DFT results

formula  space group  theory  result
Pd<sub>8</sub>Ca<sub>2</sub>B<sub>2</sub>H  Cmmm  r²SCAN+rVV10, from the Fermi surface  mean intraband plasma frequency 4.11 eV
Zn<sub>2</sub>Ni<sub>3</sub>Ca  Cmmm  DFT-r2SCAN  volume 15 A^3/atom